Simulation summary

With DFT-r2SCAN, we obtain for CoPt4CuAl2 (space group #38) a theoretical density of 14.41 g/cm3, a ΔE vs. competing phases of 13 meV/atom, a cohesive energy (E_coh) of 5.52 eV per atom and a N(EF) of 0.31 per eV per atom.

Calculations on TlLu(SO4)2 (space group #164) with DFT-r2SCAN yield a theoretical density of 4.72 g/cm3, a ΔE vs. competing phases of 8 meV/atom and a cohesive energy (E_coh) of 4.95 eV per atom.

Calculations on HgCr2Se4 (space group #74) with DFT-r2SCAN yield a theoretical density of 6.49 g/cm3, a ΔE vs. competing phases of 65 meV/atom, a cohesive energy (E_coh) of 3.14 eV per atom and a N(EF) of 0.17 per eV per atom.

With PBE+U, we obtain for AlCr2WO8 (space group #44) a theoretical density of 5.99 g/cm3.

Calculations on TaS2 (space group R-3m) with rev-vdW-DF2 yield a theoretical density of 6.88 g/cm3 and a N(EF) of 0.492 per eV per atom. In the lab, TaS2 (phase not stated) shows a density of 6.86 g/cm³.

Calculations on SmZn5 (space group #216) with DFT-PBE yield a theoretical density of 7.27 g/cm3, a ΔE vs. competing phases of 167 meV/atom and a N(EF) of 0.33 per eV per atom.

With r2SCAN+U, we obtain for CrV2O7 (space group #5) a theoretical density of 3.47 g/cm3.

With DFT-r2SCAN, we obtain for NiPtZn2 (space group #123) a theoretical density of 12.40 g/cm3, a ΔE vs. competing phases of 32 meV/atom, a cohesive energy (E_coh) of 3.74 eV per atom and a N(EF) of 0.27 per eV per atom.

Calculations on antiperovskite Y3SnC with DFT-r2SCAN yield a theoretical density of 5.66 g/cm3, a ΔE vs. competing phases of -33 meV/atom, a cohesive energy (E_coh) of 5.43 eV per atom and a N(EF) of 0.44 per eV per atom.

Calculations on CsBiS2 (space group #166) with r2SCAN+rVV10 yield a theoretical density of 5.60 g/cm3, a ΔE vs. competing phases of -27 meV/atom and a cohesive energy (E_coh) of 3.30 eV per atom.

With DFT-r2SCAN, we obtain for MnCr4GeSe8 (space group #216) a theoretical density of 5.16 g/cm3 and a cohesive energy (E_coh) of 3.70 eV per atom.

Calculations on NiO (space group Fm-3m) with r2SCAN+U yield a theoretical density of 6.78 g/cm3 and a ΔE vs. competing phases of -140 meV/atom. When it is measured, the density is 6.67 g/cm³ (cubic, 298 K).

With r2SCAN+rVV10, we obtain for CdZnSb4 (space group #22) a theoretical density of 6.29 g/cm3, a ΔE vs. competing phases of 45 meV/atom and a cohesive energy (E_coh) of 2.38 eV per atom.

With r2SCAN+rVV10, we obtain for Ca2CdP2 (space group #36) a theoretical density of 3.61 g/cm3, a ΔE vs. competing phases of -46 meV/atom and a cohesive energy (E_coh) of 3.66 eV per atom.

Calculations on K3BiS4 (space group I-43m) with DFT-PBE yield a theoretical density of 3.06 g/cm3, a ΔE vs. competing phases of 115 meV/atom and a cohesive energy (E_coh) of 2.94 eV per atom.

With DFT-r2SCAN, we obtain for CdBeS2 (space group #216) a theoretical density of 3.90 g/cm3, a ΔE vs. competing phases of 159 meV/atom and a cohesive energy (E_coh) of 3.55 eV per atom.